Computed values

* Ba2AuIn5 [Amm2]: anisotropic Eliashberg theory in r²SCAN anisotropic Eliashberg Tc (r2SCAN) 0.5 K